elemental tin [#194]; PBEsol; conventional cell volume (4 atoms): 105.1 Å³; volume per atom: 26.27 Å³
Al2CoCu2 [I4/mmm]; MACE-MPA-0 (machine-learned potential); conventional cell volume: 121.9 Å³; number of atoms in the cell: 10; volume per atom: 12.19 Å³
In5AlN4As2 [#156]; HSE06; conventional cell volume (12 atoms): 219.7 Å³
Cd2Zn2Se3Te [#5]; BEEF-vdW; conventional cell volume: 458.0 Å³; number of formula units Z: 2
C5H5NTe3 [#2]; rVV10; conventional cell volume (28 atoms): 423.2 Å³
NaAgAs2S4 [P1]; r²SCAN; conventional cell volume (Z = 1): 179.8 Å³
AlIn2GaAs3P [Cm]; r²SCAN; conventional cell volume: 397.0 Å³; number of atoms in the cell: 16
barium calcium phosphide BaCaP2 [#187]; BEEF-vdW; conventional cell volume: 117.6 Å³; number of formula units Z: 1; volume per atom: 29.41 Å³
KPa(BO3)2 [#148]; r2SCAN+rVV10; conventional cell volume (hexagonal axes): 416.7 Å³; number of formula units Z: 3
PtPdGeSi [#31]; HSE06; conventional cell volume (Z = 2): 123.8 Å³
Ti2Ni5Pd intermetallic [#21]; r²SCAN; conventional cell volume: 193.2 Å³; number of atoms in the cell: 16
TiNbVIr intermetallic [#216]; MACE-MPA-0 (machine-learned potential); conventional cell volume: 242.8 Å³; number of formula units Z: 4
cadmium mercury magnesium selenide CdHg3MgSe5 [#44]; r²SCAN; conventional cell volume: 575.6 Å³; number of formula units Z: 2
mercury aluminum lead bromide HgAl2PbBr4 [#12]; r2SCAN+SOC; conventional cell volume (Z = 2): 537.8 Å³
MgSnO2 [P4mm]; LDA; conventional cell volume: 66.53 Å³; number of formula units Z: 1
SrMg2P2O8 [#147]; r2SCAN+D4; conventional cell volume (13 atoms): 184.4 Å³; volume per atom: 14.18 Å³